Q: What does r2SCAN+rVV10 shifted to the HSE06 gap give for ReSbOF₁₀ in Cmmm?
A: The na(589 nm) is 1.64, the nb(589 nm) is 1.58 and the refractive index for 589 nm light polarised parallel to the c-axis is 1.59.

Task: estimate the r2SCAN result for Pd₃Se₂ in R32.
Answer: F_vib(50 K) 26 meV/atom, F_vib(100 K) 21 meV/atom, F_vib(200 K) -1 meV/atom, F_vib(298 K) -34 meV/atom, F_vib(600 K) -180 meV/atom and F_vib(1000 K) -432 meV/atom